Simulation summary

Sc6RuP2 [P-62m]
functional: r2SCAN meta-GGA
magnetic moment per atom: 0.31 μ_B/atom

Li2PdAg2 [R-3m]
functional: r2SCAN meta-GGA
magnetic moment per atom: 0.00 μ_B/atom

ordered YSe₀.₂S₀.₈ [I4/m, No. 87]
functional: r2SCAN meta-GGA
magnetic moment per atom: 0.00 μ_B/atom

SnMnO₄ [P2₁/c, No. 14]
functional: LMBJ
magnetic moment per atom: 0.00 μ_B/atom

Ba₄NiRh₂Zn [P-6m2, No. 187]
functional: r²SCAN+rVV10
magnetic moment per atom: 0.00 μ_B/atom

Sc5Sn3Se [P63/mcm]
functional: r2SCAN meta-GGA
magnetic moment per atom: 0.00 μ_B/atom

Sc₃HfRh₄SbTe₃ [P-42m, No. 111]
functional: r²SCAN+rVV10
magnetic moment per atom: 0.00 μ_B/atom

Tl3CrNp2Te6 [C2/m]
functional: r²SCAN+rVV10
magnetic moment per atom: 0.92 μ_B/atom

RhPt₇Bi₂Sb₂ [I4/mmm, No. 139]
functional: r2SCAN meta-GGA
magnetic moment per atom: 0.00 μ_B/atom

Zr₂Co₂Si [C2/c, No. 15]
functional: r2SCAN meta-GGA
magnetic moment per atom: 0.00 μ_B/atom

CaYAlGeO6 [Ibca]
functional: r2SCAN meta-GGA
magnetic moment per atom: 0.00 μ_B/atom

SnMo₂O₅ [P2₁/c, No. 14]
functional: r²SCAN+rVV10
magnetic moment per atom: 0.00 μ_B/atom

LaFeSi₂ [Cmcm, No. 63]
functional: r2SCAN meta-GGA
magnetic moment per atom: 0.00 μ_B/atom

MgCo₄In₆ [I-42m, No. 121]
functional: r2SCAN meta-GGA
magnetic moment per atom: 0.00 μ_B/atom

Ca₂Co₆P₅ [I4/mmm, No. 139]
functional: r2SCAN meta-GGA
magnetic moment per atom: 0.00 μ_B/atom

SnO [Pmn2₁, No. 31]
functional: r²SCAN+rVV10
magnetic moment per atom: 0.00 μ_B/atom

Gd2Ge2O7 [P1]
functional: r2SCAN meta-GGA
magnetic moment per atom: 0.00 μ_B/atom

BAsO₃Se [R3, No. 146]
functional: r²SCAN+rVV10
magnetic moment per atom: 0.00 μ_B/atom

NaCeSn [P6₃/mmc, No. 194]
functional: r2SCAN meta-GGA
magnetic moment per atom: 0.00 μ_B/atom

ordered Hf₀.₅Zr₀.₅Ni₃ [Fm-3m, No. 225]
functional: DFT (PBEsol)
magnetic moment per atom: 0.00 μ_B/atom

Ca₂CuTcO₆ [P2₁/c, No. 14]
functional: r²SCAN+U
magnetic moment per atom: 0.00 μ_B/atom

MnRh₄Ga₃ [Pmmm, No. 47]
functional: r2SCAN meta-GGA
magnetic moment per atom: 0.59 μ_B/atom

ZnMn₂Se₄ [Fd-3m, No. 227]
functional: r2SCAN meta-GGA
magnetic moment per atom: 1.14 μ_B/atom

Ni₈Pd₃As₄ [Fm-3m, No. 225]
functional: r2SCAN meta-GGA
magnetic moment per atom: 0.00 μ_B/atom

La2SiO5 [P21/c]
functional: r2SCAN meta-GGA
magnetic moment per atom: 0.00 μ_B/atom

CaNi₅ [Imma, No. 74]
functional: r2SCAN meta-GGA
magnetic moment per atom: 0.43 μ_B/atom

FeSbO4 [I41md], spins alternating (001) planes
functional: HSE06 hybrid DFT
magnetic moment per atom: 0.00 μ_B/atom

Na₃MnSn₃Se₈ [R-3m, No. 166]
functional: r²SCAN+rVV10
magnetic moment per atom: 0.00 μ_B/atom

Ti₂Cr₂C₃ [R-3m, No. 166], with the lattice vectors of Ti₂Mo₂C₃
functional: DFT (PBEsol)
magnetic moment per atom: 0.42 μ_B/atom

Fe₄CoPt₃ [P4/mmm, No. 123]
functional: r2SCAN meta-GGA
magnetic moment per atom: 1.93 μ_B/atom

ordered GaTe₀.₇₅S₀.₂₅ [R3m, No. 160]
functional: optB86b-vdW
magnetic moment per atom: 0.00 μ_B/atom

Ce₃Pd₃Bi₄ [I-43d, No. 220]
functional: rev-vdW-DF2
magnetic moment per atom: 0.00 μ_B/atom